[r2SCAN+U] Co2MgSrF8 in P2/m, (011) slab, top layer a half layer of MgF2, then F: outer atoms move out from slab middle (Mg) = -0.87 Å
[r2SCAN+rVV10] Zn4CdTe4Se in Imm2, (010) slab, top layer Zn, then Te, Te, Zn and CdSe: outer atoms move out from slab middle (Zn) = -0.58 Å
[r²SCAN] TaZrC2 in R-3m, (10-11) slab, top layer a half layer of Zr, then C: outer atoms move out from slab middle (Zr) = -0.09 Å
[r2SCAN+rVV10] Bi2Eu3S4F4 in I4/mmm, (103) slab, top layer S (out of SF), then Bi, F (out of SF) and Eu: outer atoms move out from slab middle (S) = 0.03 Å